Calculated properties

Crystal & Symmetry & Theory & Remark & Total magnetic moment [μB/formula unit] \\
\hline
Y$_{3}$Co$_{2}$C$_{2}$ (yttrium cobalt carbide) & #119 & DFT (PBEsol) & - & 0.00 \\
Ti-Nb-Pt compound Ti$_{2}$NbPt$_{3}$ & #74 & GAM & - & 0.00 \\
potassium fluoride & #216 & r²SCANh & - & 0.00 \\
Bi$_{2}$SbTe$_{3}$ & #164 & r²SCAN+D4 & - & 0.00 \\
Ca-Ag-Hg compound Ca$_{2}$Ag$_{2}$Hg & #12 & r²SCAN+rVV10 & - & 0.00 \\
YMn2O6 & P-31m & PBEsol+SOC & - & 5.00 \\
Y2BeAl2O7 & P-421m & r2SCAN meta-GGA & - & 0.00 \\
Ba$_{3}$PbSe$_{4}$ (barium lead selenide) & #221 & r²SCAN+rVV10 & - & 0.00 \\
ZrTiVTe6 & Cm & DFT-LDA & not the ground state & 1.59 \\
Zr-Ti-Co compound ZrTiCo$_{2}$ & #225 & r2SCAN meta-GGA & - & 1.86 \\
vanadium(II) iodide & #164 & DFT-LDA & other calculations of this phase find no net moment & 3.0 \\
Fe$_{3}$AlB$_{4}$ (iron aluminum boride) & #47 & r2SCAN meta-GGA & - & 4.19 \\
Pd$_{4}$InSi (palladium indium silicide) & #62 & DFT (PBEsol) & - & 0.00 \\
NbO(AsO$_{4}$) & #129 & r2SCAN meta-GGA & - & 0.00 \\
Si$_{2}$C$_{6}$H$_{18}$S & #15 & r2SCAN meta-GGA & - & 0.00 \\
neptunium(III) fluoride & #176 & PBEsol+SOC & another spin order may be lower & 3.69 \\
Fe3NiB2 & Fmm2 & DFT (PBE) & - & 5.95 \\
Fe3Co3Zn2C2 & P4mm & r2SCAN meta-GGA & another spin order may be lower & 9.81 \\
La-Os compound La$_{4}$Os$_{3}$ & #220 & DFT (PBE) & - & 0.00 \\
Na$_{2}$Ru$_{2}$O$_{7}$ (sodium ruthenium oxide) & #46 & r2SCAN meta-GGA & - & 0.00 \\
Eu-Ti-Ir compound EuTi$_{2}$Ir$_{2}$ & #139 & r²SCAN+SOC & another spin order may be lower & 7.29 \\
Ag$_{2}$PdCl$_{6}$ (silver palladium chloride) & #162 & r2SCAN meta-GGA & - & 0.00 \\
Mn4SiGe3 & R3 & HSE06 hybrid DFT & - & 10.06 \\
Sc$_{2}$TiSi (scandium titanium silicide) & #129 & r2SCAN meta-GGA & the magnetic order is undecided & 0.00 \\
Zr-Ni-Al compound Zr$_{3}$Ni$_{6}$Al$_{2}$ & #187 & r2SCAN meta-GGA & - & 0.00 \\
CaIrSiO$_{5}$ & #15 & r2SCAN meta-GGA & - & 0.00 \\
TlTa$_{3}$O$_{9}$ (thallium tantalum oxide) & #11 & r2SCAN meta-GGA & - & 0.00 \\
AgZn$_{2}$O(BO$_{3}$) & #14 & HSEsol & - & 0.00 \\
Li$_{2}$SrCrO$_{4}$ (lithium strontium chromium oxide) & #121 & SCAN & other calculations of this phase find no net moment & 2.0 \\
Mn-Fe-Ni compound Mn$_{3}$FeNi$_{2}$ & #123 & BLYP & doubtful: the cells may be in different spin or electronic states, so their differences needn't come from the stated change; another spin order may be lower & 14.38 \\
TlBO2 & R32 & r2SCAN meta-GGA & - & 0.00 \\
samarium digermanate & #12 & r2SCAN meta-GGA & 4f moments left out & 0.00 \\